First-principles data

crystal & functional & p-type weighted mobility μ$_{p}$(m$_{d}$*/m$_{0}$)^(3/2) [cm2/V·s] & ab-plane hole mobility μ$_{h}$ for tetragonal, trigonal or hexagonal symmetry [cm2/V·s] \\
\hline
chalcopyrite CuAlS$_{2}$ & PBEsol, with HSE06's band energies & 75 & 50 \\